compound & symmetry & functional & result \\
\hline
Ga$_4$As$_3$Sb & I-42m, no. 121 & GGA-PBEsol & conventional cell volume 385.0 Å³; number of formula units Z 2 \\
GeO2 & Fm-3m & LDA & conventional cell volume 106.1 Å³; number of formula units Z 4; volume per atom 8.843 Å³ \\
scandium gallium nitride Sc$_6$GaN$_7$ & R-3m, no. 166 & PET-OMAD-S+D3(BJ) (machine-learned potential) & conventional cell volume (hexagonal axes) 445.4 Å³; number of formula units Z 3 \\
Ge3S2Se & I4/mmm & GGA-PBEsol & conventional cell volume (Z = 2) 237.9 Å³; volume per atom 19.83 Å³ \\
platinum germanide Pt$_2$Ge & P6$_3$/mmc, no. 194 & GGA-PBE & conventional cell volume (Z = 2) 95.65 Å³ \\
B$_4$N$_3$P & Cm, no. 8 & GFN1-xTB (tight binding) & conventional cell volume (16 atoms) 118.8 Å³; volume per atom 7.425 Å³ \\
PdNi & P-3m1 & MEAM (force field) & conventional cell volume 52.48 Å³; number of atoms in the cell 4 \\
Ir-Cu-Zn compound IrCuZn$_4$ & Cmcm, no. 63 & r²SCAN & conventional cell volume (24 atoms) 318.0 Å³ \\
Sn$_6$SiO$_8$ & P6$_3$mc, no. 186 & PET-OMat-S (machine-learned potential) & conventional cell volume 570.3 Å³; number of formula units Z 2; volume per atom 19.01 Å³ \\
Fe$_3$AsO$_6$ & Cm, no. 8 & r2SCAN+U & conventional cell volume 300.4 Å³; number of atoms in the cell 20; volume per atom 15.02 Å³ \\
lithium barium silver hydride LiBa$_2$AgH$_6$ & P4/mmm, no. 123 & HSE & conventional cell volume 134.5 Å³; number of atoms in the cell 10 \\
C15 HfFe$_2$ & Fd-3m, no. 227 & r²SCAN & conventional cell volume (24 atoms) 345.4 Å³ \\
SrCaAl$_2$Si$_2$N$_6$ & P1, no. 1 & HSE & conventional cell volume 143.4 Å³; number of formula units Z 1 \\
Ti8V15O52(PO4) & R3 & r²SCAN & conventional cell volume (hexagonal axes, Z = 3) 3650 Å³ \\
CaHf(PO$_4$)$_2$ & C2/m, no. 12 & r²SCAN & conventional cell volume (24 atoms) 313.4 Å³; volume per atom 13.06 Å³ \\
tin silicide Sn$_7$Si$_5$ & Pm, no. 6 & MS-PBEl & conventional cell volume (Z = 1) 338.6 Å³ \\
sodium thallium lead chloride NaTlPb$_2$Cl$_8$ & P2/m, no. 10 & r2SCAN+rVV10 & conventional cell volume (12 atoms) 346.4 Å³ \\
Ti$_2$VCN$_2$ & I4/mmm, no. 139 & r²SCAN & conventional cell volume 112.6 Å³; number of atoms in the cell 12; volume per atom 9.380 Å³ \\
Pt-Ag compound Pt$_2$Ag$_5$ & C2/m, no. 12 & MACE-MPA-0 (machine-learned potential) & conventional cell volume 240.1 Å³; number of atoms in the cell 14 \\
lutetium scandium antimonide LuScSb$_2$ & R-3m, no. 166 & r²SCAN & conventional cell volume (hexagonal axes) 320.6 Å³; number of formula units Z 3 \\
Ti-W-Ru compound Ti$_4$WRu & P4/mmm, no. 123 & r²SCAN & conventional cell volume 95.05 Å³; number of atoms in the cell 6 \\
Mg2Hg2Te3Se & Cm & HSE & conventional cell volume 522.0 Å³; number of atoms in the cell 16; volume per atom 32.62 Å³ \\
Heusler TiMnCo$_2$ & - & r²SCAN & conventional cell volume 200.0 Å³; number of formula units Z 4 \\
cesium silver telluride CsAg$_5$Te$_3$ & P4$_2$/mnm, no. 136 & r2SCAN+D4 & conventional cell volume (36 atoms) 983.5 Å³ \\
indium(I) bromide (InBr) & Pm-3m, no. 221 & MACE-MPA-0 (machine-learned potential) & conventional cell volume 67.24 Å³; number of atoms in the cell 2 \\
magnesium iridium oxide MgIrO$_4$ & Pnc2, no. 30 & r²SCAN & conventional cell volume 127.9 Å³; number of formula units Z 2 \\
magnesium zinc telluride MgZnTe$_2$ & Cm, no. 8 & GGA-PBE & conventional cell volume 517.3 Å³; number of formula units Z 4; volume per atom 32.33 Å³ \\
YCu3Ru4O12 & Im-3 & r2SCAN+U & conventional cell volume 414.0 Å³; number of atoms in the cell 40; volume per atom 10.35 Å³ \\
Li$_2$SnTeO$_6$ & Pnn2, no. 34 & HSEsol & conventional cell volume (Z = 2) 213.2 Å³; volume per atom 10.66 Å³ \\
ordered In$_{0.5}$Ga$_{0.25}$Al$_{0.25}$N & I-4, no. 82 & MACE-MPA-0 (machine-learned potential) & conventional cell volume 212.8 Å³; number of atoms in the cell 16; volume per atom 13.30 Å³ \\
indium monosulfide (InS) & C2/m, no. 12 & LDA & conventional cell volume (Z = 4) 177.2 Å³; volume per atom 22.15 Å³ \\
Th-Ag compound Th$_2$Ag & I4/mmm, no. 139 & r²SCAN & conventional cell volume (6 atoms) 173.5 Å³ \\